We ran r2SCAN on tetragonal Sc3MgPt4 (space group P4/mmm, tetragonal) and found that its ⟨ε2^inter⟩ (800–2500 nm) is 17.
We ran r²SCAN+rVV10 on 2H-MoSe2 (space group P63/mmc) and found that its specific heat c at T = 300 K is 0.270 J g⁻¹ K⁻¹.
We ran HSE06+SOC on conduction-band electrons in monoclinic SiO2 (space group Cc, monoclinic) and found that its Seebeck coefficient S at T = 300 K and doping concentration 1e+18 cm⁻³ is -417 μV/K, its Seebeck coefficient S at T = 300 K and doping concentration 1e+19 cm⁻³ is -225 μV/K and its Seebeck coefficient S at T = 300 K and doping concentration 1e+20 cm⁻³ is -75 μV/K.
When electrons in AgIn5Se8 (space group P-42m) is calculated with HSE06+SOC, the Seebeck coefficient S at T = 300 K and doping concentration 1e+18 cm⁻³ is -249 μV/K, the Seebeck coefficient S at T = 300 K and doping concentration 1e+19 cm⁻³ is -92 μV/K and the Seebeck coefficient S at T = 300 K and doping concentration 1e+20 cm⁻³ is -25 μV/K.
We ran r²SCAN+rVV10 on BaCO3(101) with a fcc Co(100) overlayer (remark: this method failed a lab check: work of separation) and found that its work of separation is 0.596 J m-2.
When monoclinic KUBr6 (space group C2/m, monoclinic) is calculated with HSE06, the calculated Eg (direct) is 2.77 eV.
We ran r²SCAN+rVV10 on CaAl2Si2-type BaCd2As2 and found that its calculated direct band gap deformation potential ∂Eg,dir/∂ln V is -3.33 eV and its B is 52.9 GPa.
We ran PBEsol on tetragonal CaPtN (space group P4_2/mmc, tetragonal) (under biaxial strain of +4.5% in the (110) plane, other dimensions fixed) and found that its lowest q = 0 optical phonon frequency ν_opt (minus sign if imaginary) is 48.91 cm-1.
When Heusler Rh2MnGe (space group Fm-3m, cubic) is calculated with revTPSS, the spin moment per Rh atom is 0.00 μ_B and the spin moment per Mn atom is 3.54 μ_B.
We ran Boltzmann equation in the hybrid HSE06 on Zr3Al2N (space group P4132) (remark: without scattering by electrons or spins, k-mesh untested; metallic, and in good metals electrons carry most of the heat; the lattice part leaves out scattering by electrons, so may be too high) and found that its κL,max/κL,min at 300 K (HSE06, BTE) is 1.00, its lattice contribution to the thermal conductivity at 300 K, minimized over direction (Boltzmann equation, HSE06 hybrid functional) is 8.31 W/(m·K) and its directionally averaged HSE06 κL at 300 K is 8.31 W/(m·K).
We ran r2SCAN on orthorhombic YMgInS4 (space group Imma, orthorhombic) (for T = 300 K) and found that its third-order anharmonic force in classically sampled thermal configurations as a percent of the harmonic force is 21, its % of heat-carrying phonon scattering from 4ph processes is 7 and its coherence contribution to lattice thermal conductivity in percent is 3.
When hexagonal LaNiIr (space group P-6m2, hexagonal) is calculated with r2SCAN, the absorption cross section per unit volume of a small sphere in water from 400 to 700 nm is 10 μm²/μm³ and the absorption cross section per unit volume of a small sphere in water from 700 to 1350 nm is 2.6 μm²/μm³.